DFT results

We ran DFT-r2SCAN on N substituting for O (next to 1 Co, 1 Cu and 2 Ni) in CuCoNiO4 (space group Imma) (1 in 16) and found that its a is 5.657 Å, its unit-cell parameter b is 5.745 Å, its lattice constant c is 8.029 Å, its ⟨d⟩ from the doped site to its 4 NNs is 1.867 Å and its relative change in mean atomic volume is 0.167 %.
We ran DFT-r2SCAN on Ho11In6Ge4 (holmium indium germanide) (space group I4/mmm) and found that its DOS at EF is 0.39 per eV per atom.
We ran r2SCAN+U on a neutral O vacancy in β-MnO2 (space group P42/mnm) (O-rich) and found that its Δμ_tot is 0.0 μB.
When intermetallic Hf2Al (space group P-62m) (same cell size and shape as Ti2Al) is calculated with DFT-HSE06, the lowest zone-centre optic mode frequency (negative when imaginary) is 128.5 cm-1.
We ran PET-OMat-S (machine-learned potential) on Pb3MgGeTe5 (space group R3m) and found that its lowest zone-centre optic mode frequency (negative when imaginary) is -28.36 cm-1.
When intermetallic Co5PdNi2 (space group R3m) (external pressure of 15 GPa) is calculated with SOGGA, the magnetic moment is 1.2 μB per atom.
We ran DFT-r2SCAN on intermetallic CoRu3 (space group P-6m2) (temp. 300 K) and found that its median phonon MFP for thermal transport is 21 nm, its v_median of heat-carrying phonons is 2.2 km s⁻¹ and its median lifetime of the phonons responsible for heat conduction is 9.4 ps.
We ran r2SCAN+rVV10 on Sr2OI2 (space group Ibam) and found that its energy separation to the next conduction band at the CBM is 1.41 eV, its minimum VB1–VB2 splitting over states near the VBM is 0.01 eV, its effective hole mass mh* along the direction of smallest mass is 0.85 m0, its hole effective mass in the heaviest direction is 4.00 m0, its energy separation between the VBM and the opposite-spin valence band edge is 0.00 eV and its splitting between the top two valence bands at the VBM is 0.41 eV.